Calculated properties

When orthorhombic Ge4SiSn3 (Amm2) is calculated with DFT-PBEsol, the cell volume V is 428.2 Å³ and the number of formula units Z is 2.